Simulation summary

compound  space group  functional  result
Ba₈LaYO₁₀  P4, tetragonal  r2SCAN meta-GGA  unit-cell volume 398.7 Å³; number of atoms in the cell 20; volume per atom 19.94 Å³
PbSb₃  R3̄m, rhombohedral  MS2  cell volume V (hexagonal axes) 721.3 Å³; number of formula units Z 6; volume per atom 30.06 Å³
La₃LuCo₄Sn₂  Amm2, orthorhombic  GGA-PBEsol  cell volume V 404.6 Å³; number of atoms in the cell 20
LaZn₃Ga₃  P2₁/m, monoclinic  r2SCAN meta-GGA  unit cell volume 261.9 Å³; number of atoms in the cell 14; volume per atom 18.71 Å³
AgAl3O5  P21/m  r2SCAN meta-GGA  unit cell volume (Z = 8) 716.4 Å³
NbNiSi  P6̄2m, hexagonal  optB86b-vdW  volume of the conventional unit cell 121.8 Å³; number of atoms in the cell 9; volume per atom 13.53 Å³
V₃RhPt₄  Amm2, orthorhombic  PET-OMat-S (machine-learned potential)  volume of the conventional unit cell 230.2 Å³; number of formula units Z 2
Ti₂Pb  Cmcm, orthorhombic  r2SCAN meta-GGA  unit-cell volume 229.2 Å³; number of atoms in the cell 12
Cu₇PtAu  Imm2, orthorhombic  EAM (force field)  unit-cell volume (18 atoms) 224.6 Å³
Sr₂MgSe₃  P3̄m1, trigonal  HSE06 hybrid DFT  volume of the conventional unit cell 162.3 Å³; number of atoms in the cell 6
Hf₂NbGa  P4/mmm, tetragonal  HSE06 hybrid DFT  conventional cell volume (Z = 1) 77.53 Å³; volume per atom 19.38 Å³
Au₂InGa₂  P6₃/mmc, hexagonal  CHGNet 0.3.0 (machine-learned potential)  cell volume V (Z = 2) 211.3 Å³
Ta₂FeAl₃  P6₃/mmc, hexagonal  r2SCAN meta-GGA  unit cell volume 178.2 Å³; number of formula units Z 2; volume per atom 14.85 Å³
Sn₃Si₂  Imm2, orthorhombic  GFN1-xTB (tight binding)  unit cell volume 570.1 Å³; number of formula units Z 4
Hf₂N₂S  I4/mmm, tetragonal  AM05  conventional cell volume 196.4 Å³; number of atoms in the cell 10
CsRb₂Na₃Bi₂  R3̄m, rhombohedral  GGA-PBEsol  volume of the unit cell (hexagonal axes) 1051 Å³; number of formula units Z 3
AuSeH  P-1  HSE06+D3(BJ)  unit cell volume (Z = 2) 118.0 Å³; volume per atom 19.66 Å³
Cd₃S₂Se  P3m1, trigonal  r2SCAN meta-GGA  unit-cell volume 318.1 Å³; number of atoms in the cell 12
Ti3Si5Ge  C2  DFT-LDA  unit-cell volume 249.0 Å³; number of atoms in the cell 18; volume per atom 13.83 Å³
PtGa6Si2O9  Fm-3m  r2SCAN meta-GGA  unit cell volume 828.7 Å³; number of formula units Z 4
BaSi₃  I4/mmm, tetragonal  r2SCAN meta-GGA  unit cell volume 713.9 Å³; number of formula units Z 8
TaSb₂N₃  P4/mmm, tetragonal  MACE-MPA-0 (machine-learned potential)  unit cell volume (Z = 1) 90.79 Å³
NpPd₈  I4/mmm, tetragonal  r2SCAN meta-GGA  unit cell volume (18 atoms) 288.7 Å³
CsCl-type CsI  Pm3̄m, cubic  DFT-LDA  volume of the unit cell (Z = 1) 86.74 Å³; volume per atom 43.37 Å³